When BeZnO₂ (space group Pna2₁) is calculated with DD-RSH-CAM with spin-orbit coupling, the calculated excess of the least direct gap over the band gap by DD-RSH-CAM is 0.00 eV.

When wolframite TaInO₄ (space group P2/c) is calculated with DD-RSH-CAM with spin-orbit coupling, the calculated excess of the least direct gap over the band gap by DD-RSH-CAM is 0.17 eV.